Simulation summary

Calculations on Rb2MnPbS4 in I-42m with SevenNet-l3i5 (machine-learned potential) (remark: not the ground state; doubtful: this method may have relaxed the cell to another structure than the given one) yield a unit cell volume (Z = 2) of 462.6 Å³.
Calculations on rhombohedral Cr12PrC6 in R-3m with DFT-PBE yield a unit cell volume (hexagonal axes) of 596.2 Å³ and a number of atoms in the cell of 57.